Li2TaNbO6 (lithium tantalum niobium oxide) (R3, no. 146), O-site vacancy (V_O), 9b site (0.05, 0.34, 0.78); DD-RSH-CAM (remark: further charges may be stable); ε(+2/+1) − Ev 5.07 eV; Ec − ε(+2/+1) 1.24 eV; ε(+1/0) − Ev 5.25 eV; Ec − ε(+1/0) 1.06 eV
TaV4Sb4 (tantalum vanadium antimonide) (I4/m, no. 87); DFT (r2SCAN); Ta 5d orbital occupancy per atom 4.1; occupied Ta 5d band center relative to the Fermi level -2.31 eV; V 3d orbital occupancy per atom 4.0; occupied V 3d band center relative to the Fermi level -1.68 eV; Sb 5s orbital occupancy per atom 1.6; occupied Sb 5s band center relative to the Fermi level -9.67 eV
Nb-Pt-Cu compound NbPtCu (P-6m2, no. 187); DFT (r2SCAN); ρλ along the worst axis 9.10 ×10⁻¹⁶ Ω m²
elemental silicon (I-43m, no. 217); DFT (r2SCAN); ratio of bulk to shear moduli (K/G) 1.68; longitudinal acoustic velocity 8.59 km s⁻¹; transverse sound velocity 4.95 km s⁻¹; mean sound velocity vm 5.49 km s⁻¹; Debye characteristic temperature 582 K; minimal lattice thermal conductivity (k_min) 1.3 W/(m·K); vs experimental value: Si (Fd-3m): longitudinal speed of sound = 8429 m/s, or 8.429 km/s; Si (diamond, Fd-3m): transverse speed of sound = 5845 m/s (298 K); Si (phase not stated): Debye temperature = 645 K (low temperature limit)